Calculated properties

formula, method, remark, Schottky barrier to the valence band [eV]
crystalline NbWC2 on amorphous HfSiO4, r²SCAN with HSE06 band edges, a learned potential made the glass; doubtful, 4.149
crystalline Nb3ScN4 on amorphous HfSiO4 with 2 O/nm² between them, r²SCAN with HSE06 band edges, a learned potential made the glass; doubtful, 3.821